Cu4 Ge1 S4 [P2_1/c]; r2SCAN+rVV10; calculated density: 4.91 g/cc; decomposition energy ΔEd (compound minus competing phases): 62 meV per atom; cohesive energy of the solid: 3.98 eV atom⁻¹ [experiment: density 4.789 g/cm³ (single crystal, calculated from X-ray cell)]
AlGeS3 [R-3]; r2SCAN+rVV10; m*_DOS,e: 3.01 m₀; smallest principal value of the conduction-band effective mass tensor: 0.42 m₀; heaviest principal electron mass: 12.09 m₀; energy separation to the next conduction band at the CBM: 0.35 eV; DOS effective mass md* for holes: 3.44 m₀; effective hole mass mh* along the direction of smallest mass: 0.96 m₀
Ni1 P3 Si2 [P1], spin-unpolarized; r2SCAN meta-GGA; calculated density: 3.37 g/cc; cohesive energy of the solid: 4.32 eV atom⁻¹; density of states at the Fermi energy: 0.127 per eV per atom
AuBe5-type GdCu5; r2SCAN meta-GGA (remark: the magnetic order is undecided); net magnetization: 0.00 μ_B/atom